## La$_3$BO$_3$N$_2$ (space group #62), substitutional beryllium impurity at the boron site (Be$_{\mathrm{B}}$)
r2SCAN with HSE06 band edges results
acceptor ionization energy (0/−): 0.69 eV
(0/−) defect level below the bottom of the conduction band: 1.46 eV

## Ca3VN3 (space group Cmcm), C on N's site, site 8g at 0.19 0.62 0.25
r2SCAN with HSE06 band edges results
acceptor ionization energy (0/−): 0.79 eV
(0/−) defect level below the bottom of the conduction band: 1.09 eV

## beta-silicon nitride, phosphorus–silicon complex (P$_{\mathrm{Si}}$–Si$_{\mathrm{N}}$)
PBE0 results
remark: P_Si–Si_N(-2) can rearrange into a lower defect; some electrons of P_Si–Si_N(-3) may be the host's own; P_Si–Si_N can rearrange into a lower defect
(2−/3−) defect level above the top of the valence band: 5.74 eV

## calcium indium sulfide (CaIn$_2$S$_4$) (space group #66), indium vacancy defect (Vac$_{\mathrm{In}}$)
HSE results
(−/3−) defect level above the top of the valence band: 1.72 eV
(−/3−) defect level below the bottom of the conduction band: 1.39 eV

## bismuth pyrotitanate (Bi$_2$Ti$_2$O$_7$) (space group #12), substitutional vanadium impurity at the titanium site
HSE results
(+/0) defect level above the top of the valence band: 2.29 eV
donor ionization energy (+/0): 1.57 eV
acceptor ionization energy (0/−): 2.58 eV
(0/−) defect level below the bottom of the conduction band: 1.28 eV

## scheelite-type yttrium tantalate, yttrium vacancy defect (Vac$_{\mathrm{Y}}$)
r2SCAN with HSE06 band edges results
remark: further charges may be stable
(0/2−) defect level above the top of the valence band: 1.11 eV
(0/2−) defect level below the bottom of the conduction band: 4.95 eV
(2−/3−) defect level above the top of the valence band: 1.26 eV
(2−/3−) defect level below the bottom of the conduction band: 4.79 eV

## Ti$_2$Rh$_2$SbAs (space group #6), substitutional carbon impurity at the arsenic site (C$_{\mathrm{As}}$), 1a (0.25, 0, 0.24)
HSE results
(+/0) defect level above the top of the valence band: 0.17 eV
donor ionization energy (+/0): 1.32 eV
acceptor ionization energy (0/−): 0.23 eV
(0/−) defect level below the bottom of the conduction band: 1.26 eV

## NaBaP$_3$O$_9$ (space group #19), substitutional chlorine impurity at the oxygen site (Cl$_{\mathrm{O}}$), 4a (0.01, 0.06, 0.93)
HSE results
(+/−) defect level above the top of the valence band: 4.61 eV
(+/−) defect level below the bottom of the conduction band: 2.84 eV

## K2SrP4O12 (space group I-4), Ba on K's site
r2SCAN with HSE06 band edges results
(+/−) defect level above the top of the valence band: 5.72 eV
(+/−) defect level below the bottom of the conduction band: 1.92 eV

## scandium(III) telluride (Sc$_2$Te$_3$) (space group #70), substitutional zirconium impurity at the scandium site (Zr$_{\mathrm{Sc}}$), on the 16g position, fractional coordinates 0.12, 0.12, 0.04
r2SCAN+rVV10 with HSE06 band edges results
(+/0) defect level above the top of the valence band: 0.59 eV
donor ionization energy (+/0): 0.01 eV

## In$_3$AsP$_2$ (space group #9), substitutional sulfur impurity at the phosphorus site (S$_{\mathrm{P}}$), 4a (0.38, 0.42, 0.13)
HSE results
(+/0) defect level above the top of the valence band: 1.07 eV
donor ionization energy (+/0): 0.00 eV

## Sc$_3$In$_3$ZrSe$_8$ (space group #166), zirconium vacancy defect (Vac$_{\mathrm{Zr}}$)
HSE results
remark: further charges may be stable
acceptor ionization energy (0/−): 0.00 eV
(0/−) defect level below the bottom of the conduction band: 0.29 eV
(−/2−) defect level above the top of the valence band: 0.01 eV
(−/2−) defect level below the bottom of the conduction band: 0.28 eV
(2−/3−) defect level above the top of the valence band: 0.03 eV
(2−/3−) defect level below the bottom of the conduction band: 0.26 eV

## MgZrN2 (space group R-3m), Ni on Zr's site
r2SCAN with HSE06 band edges results
remark: further charges may be stable
acceptor ionization energy (0/−): 0.92 eV
(0/−) defect level below the bottom of the conduction band: 1.12 eV
(−/2−) defect level above the top of the valence band: 0.95 eV
(−/2−) defect level below the bottom of the conduction band: 1.09 eV

## O$_{0.6}$Zn$_{0.2}$Sn$_{0.2}$ glass, substitutional silicon impurity at the zinc site (Si$_{\mathrm{Zn}}$), arithmetic mean over sites
r²SCAN results
remark: the same calculation in HSE06 failed its lab check; a learned potential made the glass; only 3 of 6 sites gave a value
(2+/0) defect level above the top of the valence band: 1.89 eV

## K$_3$PaSn$_2$S$_6$ (space group #12), potassium vacancy defect (Vac$_{\mathrm{K}}$), on the 4g position, fractional coordinates 0, 0.32, 0
HSE results
acceptor ionization energy (0/−): 0.02 eV
(0/−) defect level below the bottom of the conduction band: 2.04 eV

## Sr$_3$WN$_4$ (space group #31), antisite tungsten on the nitrogen sublattice (W$_{\mathrm{N}}$), Wyckoff position 4b at (0.2, 0.69, 0.55)
r2SCAN with HSE06 band edges results
remark: further charges may be stable
(2+/+) defect level above the top of the valence band: 1.27 eV
(2+/+) defect level below the bottom of the conduction band: 1.85 eV
(+/0) defect level above the top of the valence band: 2.27 eV
donor ionization energy (+/0): 0.86 eV
(0/2−) defect level above the top of the valence band: 3.10 eV
(0/2−) defect level below the bottom of the conduction band: 0.03 eV

## Mg$_3$Te$_2$Se (space group #9), selenium vacancy defect (Vac$_{\mathrm{Se}}$)
DD-RSH-CAM results
(2+/0) defect level above the top of the valence band: 2.04 eV
(2+/0) defect level below the bottom of the conduction band: 1.89 eV
acceptor ionization energy (0/−): 3.40 eV
(0/−) defect level below the bottom of the conduction band: 0.53 eV
(−/2−) defect level above the top of the valence band: 3.88 eV
(−/2−) defect level below the bottom of the conduction band: 0.05 eV

## PtI3 (space group C2/c), I vacancy, site 8f at 0.13 0.43 0.14
HSE results
acceptor ionization energy (0/−): 0.70 eV
(0/−) defect level below the bottom of the conduction band: 0.30 eV

## Ra2In2O5 (space group Ima2), V on In's site, site 4b at 0.25 0.56 0.02
r2SCAN with HSE06 band edges results
remark: further charges may be stable
(2+/+) defect level above the top of the valence band: 1.56 eV

## PbAs$_2$O$_6$ (space group #162), oxygen interstitial (O$_{\mathrm{i}}$)
HSE results
remark: further charges may be stable
(+/0) defect level above the top of the valence band: 0.36 eV
donor ionization energy (+/0): 3.50 eV
(0/2−) defect level above the top of the valence band: 2.35 eV
(0/2−) defect level below the bottom of the conduction band: 1.51 eV

## amorphous SiO2, Ce on Si's site, mean over sites
r²SCAN results
remark: the same calculation in HSE06 failed its lab check; a learned potential made the glass
(+/0) defect level above the top of the valence band: 0.07 eV
acceptor ionization energy (0/−): 4.08 eV

## CaAu$_2$O$_4$ (space group #88), substitutional lithium impurity at the calcium site (Li$_{\mathrm{Ca}}$)
HSE results
remark: further charges may be stable
acceptor ionization energy (0/−): 0.71 eV
(0/−) defect level below the bottom of the conduction band: 2.64 eV

## aktashite (Cu$_6$Hg$_3$As$_4$S$_{12}$), hydrogen interstitial (H$_{\mathrm{i}}$)
r2SCAN with HSE06 band edges results
remark: further charges may be stable
(+/−) defect level above the top of the valence band: 0.71 eV
(+/−) defect level below the bottom of the conduction band: 0.54 eV

## lithiowodginite (LiTa$_3$O$_8$), substitutional titanium impurity at the tantalum site (Ti$_{\mathrm{Ta}}$), 8f site, fractional coordinates 0.24, 0.09, 0.75
r2SCAN with HSE06 band edges results
(−/2−) defect level above the top of the valence band: 4.67 eV
(−/2−) defect level below the bottom of the conduction band: 0.27 eV

## Cd2GeSiAs4 (space group I-4), Al on Ge's site
r2SCAN+rVV10 with HSE06 band edges results
acceptor ionization energy (0/−): 0.02 eV
(0/−) defect level below the bottom of the conduction band: 0.99 eV

## MgBeSn2As4 (space group I-4), As vacancy
r2SCAN+rVV10 with HSE06 band edges results
(+/0) defect level above the top of the valence band: 0.15 eV
donor ionization energy (+/0): 1.12 eV
acceptor ionization energy (0/−): 0.49 eV
(0/−) defect level below the bottom of the conduction band: 0.78 eV

## Ag2GaAlSe4 (space group I-4), F on Se's site
HSE results
(+/−) defect level above the top of the valence band: 1.33 eV
(+/−) defect level below the bottom of the conduction band: 0.55 eV

## amorphous La2O3, interstitial C, mean over sites
r²SCAN results
remark: the same calculation in HSE06 failed its lab check; a learned potential made the glass
(−/3−) defect level above the top of the valence band: 2.71 eV
(2−/4−) defect level above the top of the valence band: 2.85 eV
(2+/2−) defect level above the top of the valence band: 2.71 eV
(2+/3−) defect level above the top of the valence band: 2.72 eV

## CuMgVO$_4$ (space group #63), magnesium vacancy defect (Va$_{\mathrm{Mg}}$)
r2SCAN with HSE06 band edges results
remark: further charges may be stable
(−/2−) defect level above the top of the valence band: 1.37 eV
(−/2−) defect level below the bottom of the conduction band: 1.27 eV

## lithium tantalate (LiTaO$_3$) (space group #62), substitutional carbon impurity at the oxygen site (C$_{\mathrm{O}}$), 8d site (0.2, 0.6, 0.71)
r2SCAN with HSE06 band edges results
(−/2−) defect level above the top of the valence band: 3.10 eV
(−/2−) defect level below the bottom of the conduction band: 1.14 eV

## Sr$_2$CrN$_3$ (space group #2), substitutional silicon impurity at the nitrogen site (Si$_{\mathrm{N}}$), lattice site 2i, frac. coords [0.31, 0.92, 0.49]
r2SCAN with HSE06 band edges results
(+/0) defect level above the top of the valence band: 0.58 eV
donor ionization energy (+/0): 1.37 eV
acceptor ionization energy (0/−): 1.23 eV
(0/−) defect level below the bottom of the conduction band: 0.73 eV

## alpha-aluminum fluoride (space group #167), tantalum interstitial (Ta$_{\mathrm{i}}$)
r2SCAN with HSE06 band edges results
(4+/3+) defect level above the top of the valence band: 3.19 eV
(4+/3+) defect level below the bottom of the conduction band: 7.33 eV
(3+/2+) defect level above the top of the valence band: 4.79 eV
(3+/2+) defect level below the bottom of the conduction band: 5.72 eV